Computed values

1. La2InGa2 in Cmmm, No. 65: isotropic Eliashberg theory in r2SCAN isotropic Eliashberg Tc (r2SCAN, SOC-corrected where applicable) 1.1 K
2. ScTi4N4 in I4/m, No. 87, spin-orbit: if heavy: isotropic Eliashberg theory in r2SCAN isotropic Eliashberg Tc (r2SCAN, SOC-corrected where applicable) 0.5 K
3. Ba2Ni2Cu in Cmce: isotropic Eliashberg theory in r2SCAN isotropic Eliashberg Tc (r2SCAN, SOC-corrected where applicable) 0.2 K
4. Ni2CdIn in Fm-3m, No. 225, spin-orbit: if heavy: isotropic Eliashberg theory in r2SCAN isotropic Eliashberg Tc (r2SCAN, SOC-corrected where applicable) 0.0 K